With r2SCAN+D3(BJ), we obtain for ScAlO3 (R3c, #161) a unit-cell volume (hexagonal axes, 30 atoms) of 289.6 Å³ and a volume per atom of 9.653 Å³.
With PBEsol, we obtain for Li4BaAs2 (R-3m, #166) a unit-cell volume (hexagonal axes, Z = 3) of 423.1 Å³.